DFT results

Mn2Co2RhPtAl2 [P-4m2]; DFT-r2SCAN; bulk modulus B: 182 GPa
InP (110) covered by Nb$_{5}$Te$_{4}$; DFT-r2SCAN; specific interfacial energy: 0.54 J/m²
NaIn$_{3}$Cl$_{4}$ [Pmn2$_{1}$, orthorhombic]; r²SCAN+rVV10; volume: 30.5 Å^3/atom
Zn$_{2}$Ga$_{5}$Al$_{2}$ [P$\bar{1}$, triclinic]; DFT-r2SCAN; bare Drude plasma energy: 8.19 eV; lowest of the three principal unscreened plasma energies: 7.64 eV; lowest plasmon frequency: 13.94 eV; −Re(ε)/Im(ε) at a wavelength of 633 nm: 1.2; solar absorptance of an opaque sample: 15 %; fraction of daylight transmitted by a 10-nm-thick film: 8 %
Ag5In2Cl12 [C2/m]; r²SCAN+rVV10; volume: 23.7 Å^3/atom
Bi2Fe4O9 [Pbam]; PBEsol+U; ε$_{inf}$: 6.42; ε$_{0}$ − ε$_{∞}$: 13.0; refractive index: 2.53; refractive index anisotropy (Δn): 0.115; sub-bandgap reflectance: 0.188; electronic dipole polarizability: 31.3 Å³ per formula unit
ZrSe$_{3}$ [P2$_{1}$/m, monoclinic]; r²SCAN+rVV10; shear modulus μ: 22.5 GPa; elastic modulus (E): 56.4 GPa; lateral contraction ratio ν: 0.25; ρ: 5.66 g/cm³; bulk modulus B: 34.2 GPa; A$_{U}$: 2.3
CuAlTe$_{2}$ [I$\bar{4}$2d, tetragonal], substitutional Mg on the Al site (MgAl); DFT-HSE06; E(−1/0) - E$_{VBM}$: 0.06 eV; E$_{CBM}$ - E(−1/0): 2.21 eV